First-principles data

| compound | space group | case | method | remark | result | observed |
|---|---|---|---|---|---|---|
| Ti2NbO6 | P-31m | (10-12) surface | r2SCAN | - | work function Φ 4.36 eV | - |
| Sm3CuGeS7 | P63 | - | r2SCAN | - | incompressibility 71 GPa | - |
| Tl5OCl2F | Cmc21, No. 36 | - | r²SCAN+rVV10 | - | principal EFG component V_zz at the O site -2.60 ×10²¹ V/m²; EFG asymmetry parameter η at the O site 0.06; magnitude of the O quadrupole coupling constant 1.61 MHz; highest O NQR frequency 0.482 MHz; principal EFG component V_zz at the F site -1.60 ×10²¹ V/m²; EFG asymmetry parameter η at the F site 0.01 | - |
| Ga4NP2As | I-42m, No. 121 | sheared by +1.8% between the [110] and [001] axes | LDA | - | calculated smallest valence-to-conduction band gap at the same k-point 0.703 eV | - |
| amorphous B49C23H28 (mass density 1.775 g cm⁻³) | - | - | r²SCAN+rVV10 | a learned potential made the glass | modulus of elasticity in tension 144.168 GPa; mean coordination 4.828; average distance between bonded atoms 1.704 Å; formation energy E_f 0.134 eV per atom; pressure (−Tr(σ)/3) 0.573 GPa | - |
| crystalline Mo3TiC4 on an a-ZrO2 substrate, interfacial oxygen 2 nm⁻² | - | - | r²SCAN with HSE06 band edges | a learned potential made the glass; doubtful | φ_Bp 3.159 eV | - |
| Ga2Y4O | I4/mmm, No. 139 | neutral v_{Ga} center, 35-atom supercell, referenced to the pure elements | r2SCAN | - | defect formation energy 2.63 eV | - |
| Te3SeO8 (001) surface | P-1, No. 2 | - | band alignment in G0W0 (on r²SCAN's bands) | - | G0W0 ionization potential of the most stable surface 7.31 eV; surface electron affinity χ at the G_0W_0 level 2.88 eV | - |
| TaVO5 | C2/c, No. 15 | chemically disordered alloy | r2SCAN | - | E_form -2.74 eV per atom | - |
| orthorhombic ZrCaO3 | - | - | r²SCAN+D4 | - | a-axis lattice constant 5.760 Å; unit-cell parameter b 7.997 Å; unit-cell parameter c 5.568 Å | a = 4.02 Å (perovskite, pseudocubic cell, on the paper's own axes) |
| Y4Zr3O12 | P-1 | Co on Zr's site, site 1a at 0 0 0, in the growth that favours it most | r²SCAN with HSE06 band edges | - | defect formation energy of the -3 charge state for E_F at the valence band edge 12.47 eV | - |
| BaNb(BO3)2 | R-3 | - | r2SCAN | - | principal EFG component V_zz at the O site 5.56 ×10²¹ V/m²; EFG asymmetry parameter η at the O site 0.76; magnitude of the O quadrupole coupling constant 3.44 MHz; highest O NQR frequency 0.947 MHz | - |
| ZnY2S4 | Fd-3m, No. 227 | - | r²SCAN + SOC | The undoped crystal's own electrons and holes change the coefficient by 10 μV/K or more up to 10¹⁸ per cm³ at 900 K, and the second set's often at heavier doping and lower temperature too. Those values hang on the gap, and on giving electrons and holes the same relaxation time. r2SCAN usually makes a gap too narrow. HSE06 gives these bands a gap of 1.61 eV | intrinsic σ/τ at 600 K 0.00018 ×10¹⁸ per Ω m s; intrinsic σ/τ at 900 K 0.010 ×10¹⁸ per Ω m s | - |
| PaMnO3 | R-3c, No. 167 | - | r²SCAN+U | - | manganese site moment 3.98 μB; protactinium site moment -0.72 μB; oxygen site moment 0.07 μB | - |
| IrTi3Sc2 | R-3m, No. 166 | - | r2SCAN | - | min. optical phonon freq. at Γ (imag. as negative) 105.7 cm^-1 | - |
| HfMg6S8 | Fm-3m, No. 225 | - | r2SCAN | - | elongation of the equilibrium crystal habit 1; flatness of the minimum-surface-energy crystal shape 1; relative area of the most exposed facet family in the Wulff construction 100 %; weighted surface energy of the Wulff shape 0.522 J m⁻²; energy of formation of a 5 nm nanocrystal -1.607 eV per atom | - |
| C3H10Mn2N2Se2 | Cmc21 | - | r²SCAN+rVV10 | - | E above hull 57 meV/atom; atomization energy per atom 3.97 eV per atom; volumetric mass density 2.60 g/cm^3 | - |
| Fr5BrClI3 | P-1, No. 2 | ordered P1 structure with 42% unlike-atom pairs | PBEsol | - | E_form -1.70 eV per atom | - |
| GaIr2Nb2Sb | I-42d, No. 122 | v_{Nb} center | r²SCAN with HSE06 band edges | - | charge-state transition level (3−/2−) referenced to the VBM 0.81 eV; charge-state transition level (3−/2−) under the CBM 0.17 eV | - |
| LaAgW2O8 | C2/m | - | r2SCAN | - | Ag 4d orbital occupancy per atom 9.9; centre of gravity of the occupied Ag 4d states with respect to the top of the valence band -1.13 eV; La 5d orbital occupancy per atom 1.0; centre of gravity of the occupied La 5d states with respect to the top of the valence band -3.56 eV; La 4f orbital occupancy per atom 0.2; centre of gravity of the occupied La 4f states with respect to the top of the valence band -2.52 eV | - |
| Ag2Na4Br5Cl | Cmmm, No. 65 | - | PBEsol | - | average ε_∞ 3.802; directionally averaged long-wavelength refractive index 1.950 | - |
| Cu8Ga | I4/mmm | +2% uniaxial strain along [001], other dimensions held | WC | - | average DOS within approximately ±0.2 eV of the Fermi level 0.321 states/eV per atom | - |
| AlGaFe | I4mm, No. 107 | - | r2SCAN | - | Fe-3d N(E_F) per eV per Fe atom 0.035; Ga-4s N(E_F) per eV per Ga atom 0.003; Ga-4p N(E_F) per eV per Ga atom 0.023; Al-3p N(E_F) per eV per Al atom 0.028 | - |
| CuPt-type AlInP2 | - | bands: hse06, direction: fastest, kelvin: 300, field: 20, length: 50 | ensemble Monte Carlo (on r²SCAN's valleys corrected by HSE06) | - | electron peak velocity v_peak 1.32 10⁷ cm/s; electric field to reach 90% of the maximum electron drift velocity 56 kV/cm; relative decrease in electron velocity between the peak-velocity field and twice that field 15 %; electron drift velocity under an applied field of 20 kV/cm 0.70 10⁷ cm/s; average electron energy at 20 kV/cm 0.050 eV; electron v_avg from x = 0 to 50 nm under an applied field of 20 kV/cm 0.60 10⁷ cm/s | - |
| Pt4Ge3Si | Pm, No. 6 | - | r2SCAN | - | elastic stiffness constant C44 78.9 GPa; elastic stiffness constant C55 88.0 GPa; elastic stiffness constant C66 53.3 GPa; elastic stiffness constant C15 2.7 GPa; elastic stiffness constant C25 2.1 GPa; elastic stiffness constant C35 -6.1 GPa | - |
| Na2Mg(SeO4)2·2H2O | P-1 | at 300 K | r2SCAN | - | lattice thermal conductivity (κ_l) along [100] 2.2 W/(m K); lattice thermal conductivity κ_l in the b direction 1.9 W/(m K); lattice part of the thermal conductivity along c 1.4 W/(m K) | - |
| MgHg2STe2 | Cm, No. 8 | - | PBEsol | - | volume 30.6 Å³ per atom | - |
| In2IrLa5 | Pbam, No. 55 | - | r2SCAN | - | shortest La–Ir distance 2.75 Å; shortest La–In distance 3.32 Å | - |
| CuAu31S16 | R-3m | (11-20) surface | r2SCAN | perhaps lowered by a distortion | surface formation energy 0.52 J m⁻² | - |
| Zn2SiO4 | I-42d, No. 122 | - | fully quasi-harmonic phonons in HSE06 (with r²SCAN's k-mesh correction) | - | average linear thermal expansion coefficient at 300 K (HSE06, full QHA) 2.6 ppm/K | Zn2SiO4 (R-3): linear thermal expansion coefficient = 2.95 10⁻⁶/K (298 to 773 K) |
| half-Heusler BiNiY | - | 300 K | r2SCAN | - | third- to second-order force ratio F_3/F_2 in percent at classical thermal displacements 15; percent of heat-carrying phonon scattering due to four-phonon processes 6; percentage of κ_lat carried by phonon coherences 1 | - |
| TiP-type MoC | - | - | PBEsol | - | min. optical phonon freq. at Γ (imag. as negative) 151.1 cm^-1 | - |